{"formula": "spinel ZnCr2S4", "sg": "Fd-3m", "xc": "PET-OMat-S (machine-learned potential)", "unit cell volume [Å³]": 1011, "number of formula units Z": 8}
{"formula": "Fe3Ni2", "sg": "I4/mmm", "xc": "DFT-r2SCAN", "conventional cell volume (Z = 2) [Å³]": 113.4}
{"formula": "Mg3Se4Zn", "sg": "Cmmm", "xc": "DFT-PBE", "volume of the unit cell [Å³]": 328.5, "number of formula units Z": 2}
{"formula": "CrNi6Sn", "sg": "P4/mmm", "xc": "DFT-PBEsol", "unit cell volume [Å³]": 92.21, "number of formula units Z": 1}
{"formula": "hexagonal Na3Sb", "xc": "DFT-r2SCAN", "unit-cell volume [Å³]": 234.4, "number of formula units Z": 2, "volume per atom [Å³]": 29.30}
{"formula": "Tl2Cu6SeS3", "sg": "Cm", "xc": "DFT-PBEsol", "unit-cell volume (24 atoms) [Å³]": 423.4}
{"formula": "Cr2MoSi", "sg": "Ama2", "xc": "DFT-r2SCAN", "unit cell volume (Z = 4) [Å³]": 203.5}
{"formula": "LiS2Y", "sg": "R-3m", "xc": "DFT-PBEsol", "unit cell volume (hexagonal axes, 12 atoms) [Å³]": 235.2}
{"formula": "CdHg3Te4", "sg": "R3m", "xc": "r2SCAN+D4", "conventional cell volume (hexagonal axes) [Å³]": 839.4, "number of formula units Z": 3, "volume per atom [Å³]": 34.98}
{"formula": "TlCrS2", "sg": "P-3m1", "xc": "r2SCAN+rVV10", "unit cell volume (Z = 1) [Å³]": 82.04}
{"formula": "wurtzite HgS", "sg": "P63mc", "xc": "SCAN", "volume of the conventional unit cell [Å³]": 103.0, "number of atoms in the cell": 4, "volume per atom [Å³]": 25.74}
{"formula": "laitakarite (Bi4SSe2)", "xc": "HSE06+D3(BJ)", "unit-cell volume (hexagonal axes, Z = 3) [Å³]": 588.2, "volume per atom [Å³]": 28.01}